Computed values

According to PBEsol, TaVO5 (space group No. 26) (remark: doubtful: it relaxed to a cell whose proportions differ from the given one's by over 8%) has a unit-cell volume (14 atoms) of 218.1 Å³ and a volume per atom of 15.58 Å³.

At the PET-OMat-S (machine-learned potential) level, zirconium diarsenide (ZrAs2) (space group No. 62) shows a unit-cell volume (Z = 4) of 231.9 Å³.

According to MS2, LaSnN (space group P4/nmm) has a unit-cell volume of 148.4 Å³ and a number of formula units Z of 2.

At the PET-OMAD-S (machine-learned potential) level, TaV3 (space group No. 225) shows a unit-cell volume (Z = 4) of 226.3 Å³.

According to rSCAN, SnGeO4 (space group No. 65) has a unit-cell volume of 128.3 Å³ and a number of formula units Z of 2.

At the r2SCAN level, Ga6N3PAs2 (space group No. 156) shows a unit-cell volume of 391.8 Å³, a number of atoms in the cell of 24 and a volume per atom of 16.33 Å³.

According to MEAM (force field), VPt (space group No. 123) has a unit-cell volume of 28.05 Å³ and a number of formula units Z of 1.

According to SevenNet-0 (machine-learned potential), NiCuSn2 (space group No. 164) has a unit-cell volume of 73.16 Å³ and a number of atoms in the cell of 4.